First-principles data

FeAs4 in C2/m, (110) surface, 10.5 Å film
functional: PBEsol+DMFT
electronic heat capacity coefficient γ: 4.675 mJ/(mol K²)